Calculated properties

1. CaUBr$_{6}$ [C2/c, monoclinic]: r2SCAN+rVV10 electric field gradient V$_{zz}$ at Ca 0.43 ×10²¹ V/m², electric field gradient asymmetry η at the calcium nucleus 0.19, Ca quadrupolar coupling magnitude 0.419 MHz, frequency of the uppermost Ca NQR line 0.090 MHz
2. TaNbAsO7F [Amm2]: TPSS (remark: doubtful: it includes the strain energy of another functional's geometry) ΔE$_{f}$ -2.22 eV per atom